Calculations on K2TlY2ScS6 (C2/m) with B3LYP yield an energy of formation of -2.00 eV per atom.
Calculations on UKSe3S (#11) with r²SCAN+rVV10 yield an energy of formation of -1.19 eV per atom.
Calculations on Al4Co5Si (#123) with r²SCAN yield an energy of formation of -0.52 eV per atom.
With BEEF-vdW, we obtain for iodine(I) chloride (#14) an energy of formation of -0.23 eV per atom. Experiment gives ICl (P21/c) a formation enthalpy of -8.44 kcal/mol (α, 298 K).
Calculations on TiSnHf2O8 (#35) with WC (remark: doubtful: it includes the strain energy of another functional's geometry) yield an energy of formation of -3.01 eV per atom.
With r²SCAN, we obtain for Ni12K2As7 (#174) an energy of formation of -0.27 eV per atom.
Calculations on Rb2ScRuO6 (Fm-3m) with MS0 yield an energy of formation of -1.82 eV per atom.
With r²SCAN+rVV10, we obtain for CoN2F2 (#164) an energy of formation of -1.31 eV per atom.
With PBEsol, we obtain for VTiB2 (#12) (2/2 SL) an energy of formation of -0.86 eV per atom.
With r²SCAN+rVV10, we obtain for AuBa2At (#166) an energy of formation of -1.11 eV per atom.
With r²SCAN, we obtain for Rh3Fe2Si (#10) an energy of formation of -0.48 eV per atom.
With r²SCAN+rVV10, we obtain for LiNa2I2Br (#36) an energy of formation of -1.53 eV per atom.
Calculations on TaLiSe3 (#5) with r²SCAN+rVV10 yield an energy of formation of -1.00 eV per atom.
Calculations on Fe2YGe2 (#139) with r²SCAN yield an energy of formation of -0.47 eV per atom.
Calculations on Pt2HfS2Se4 (#8) with r²SCAN+D3(BJ) yield an energy of formation of -0.84 eV per atom.
With r²SCAN0, we obtain for strontium gallate (#14) an energy of formation of -2.50 eV per atom.
Calculations on In3Hg2CdSb3S3 (#8) with PBEsol yield an energy of formation of -0.19 eV per atom.
Calculations on Al3GaAg4Ca2 (#115) with r²SCAN yield an energy of formation of -0.25 eV per atom.
Calculations on LaScO2S (P4mm) with r²SCAN yield an energy of formation of -3.40 eV per atom.
Calculations on NaTl2AsO4 (P21/m) with r²SCAN yield an energy of formation of -1.39 eV per atom.
Calculations on FeSeS (#31) with r²SCAN+rVV10 yield an energy of formation of -0.43 eV per atom.
With r²SCAN+rVV10, we obtain for Sn2SiS4 (P21/m) an energy of formation of -0.59 eV per atom.
Calculations on Zn9Au2Ag3 (#12) with r²SCAN yield an energy of formation of -0.06 eV per atom.
Calculations on MgPb2SrCl8 (#10) with r²SCAN+rVV10 yield an energy of formation of -1.94 eV per atom.